Computed values

| formula | space group | method | result |
|---|---|---|---|
| tetragonal Rb4NaCuO2Se | P4/mmm | r2SCAN+rVV10 | theoretical band gap 1.12 eV |
| orthorhombic YHfRh | Imma | DFT-r2SCAN | colour CIELAB (L*) 77; colour CIELAB (a*) 1; colour CIELAB (b*) 2; colour CIELAB (C*) 3 |